| Formula | Symmetry | Case | Method | Volume per atom [A^3/atom] |
|---|---|---|---|---|
| AlBPSb | P3m1 | pressure: 9 GPa | PBEsol+D3(BJ) | 17.6 |